Calculated properties

formula & space group & theory & remark & result \\
\hline
Mo4GaSe4S4 & Cm & HSE06 hybrid DFT & another spin order may be lower & total spin moment per formula unit 1.00 μB \\
TlSbO3 & R-3 & r2SCAN meta-GGA & - & magnetic moment per formula unit 0.00 μB \\